Task: estimate the DFT (LDA) result for Sc₃Zr [Pm3̄m, No. 221].
Answer: conventional cell volume (4 atoms) 87.43 Å³

Q: What does hybrid DFT (HSE06) give for SbNO [Cc, No. 9]?
A: The cell volume V is 250.0 Å³ and the number of formula units Z is 4.

Q: What does DFT (PBEsol) give for Gd₂O₂Se [P3̄m1, No. 164]?
A: The unit cell volume is 87.68 Å³ and the number of atoms in the cell is 5.

Task: estimate the DFT (PBEsol) result for Sn₂AsSe [R3̄m, No. 166].
Answer: unit cell volume (hexagonal axes, Z = 3) 294.8 Å³ and volume per atom 24.57 Å³

Q: What does r2SCAN+D3 give for ZrI [R3̄m, No. 166]?
A: The unit-cell volume (hexagonal axes, 12 atoms) is 351.7 Å³ and the volume per atom is 29.31 Å³.

Q: What does DFT (r2SCAN) give for Hf2Ta3Ge4 [P21/c]?
A: The conventional cell volume is 308.3 Å³, the number of formula units Z is 2 and the volume per atom is 17.13 Å³.

Q: What does DFT (r2SCAN) give for YIr2Si [I41/amd]?
A: The conventional cell volume is 569.9 Å³, the number of atoms in the cell is 32 and the volume per atom is 17.81 Å³.

Task: estimate the HSEsol result for Cs₂AgBiBr₆ [C2, No. 5].
Answer: cell volume V (80 atoms) 2862 Å³

Task: estimate the PBEsol+D3 result for hexagonal La2O3 [P-3m1].
Answer: volume of the unit cell 78.80 Å³ and number of atoms in the cell 5

Q: What does r2SCAN+rVV10 give for ZrMoSeTe₃ [P3m1, No. 156]?
A: The unit-cell volume (6 atoms) is 162.0 Å³.

Task: estimate the HSEsol result for Cs16PbHg7I8Br24 [Cm].
Answer: unit cell volume 4816 Å³, number of atoms in the cell 112 and volume per atom 43.00 Å³

Q: What does DFT (PBEsol) give for Ti₅NiBSi₂ [Amm2, No. 38]?
A: The volume of the conventional unit cell is 242.7 Å³, the number of atoms in the cell is 18 and the volume per atom is 13.48 Å³.